GeO8PbZn4 (C2/m) was studied in DFT (PBEsol), where its unit cell volume equals 319.1 Å³ and its number of formula units Z equals 2.